Calculated properties

| Crystal | Theory | Formation enthalpy from the binaries [meV atom⁻¹] |
|---|---|---|
| 4H-Al3GaN4 layer (d = 10 µm, doping N = 2·10¹⁵ cm⁻³) | PBEsol | 12.8 |
| In4P3Sb (strain: −1%) | PBEsol | 41.3 |
| 20 µm of 3C-GaInN2, doped to 5e15 cm⁻³ | PBEsol | 55.7 |
| 0.8 µm AlAs film with a doping density of 1 × 10^15 cm^-3 | PBEsol | 0.0 |